{"compound": "LiNi", "space_group": "Pm-3m", "method": "BEEF-vdW", "remark": "without LO-TO splitting", "highest optical phonon frequency at Γ [1/cm]": 441}